DFT results

ordered Sn0.5Ge0.5Sb2Se4 (C2/m, no. 12) was studied in rVV10, where its volume of the conventional unit cell equals 774.0 Å³, its number of atoms in the cell equals 28 and its volume per atom equals 27.64 Å³.
InBiTa2O8 (P-1, no. 2) was studied in vdW-DF3-opt1, where its unit-cell volume equals 304.8 Å³, its number of formula units Z equals 2 and its volume per atom equals 12.70 Å³.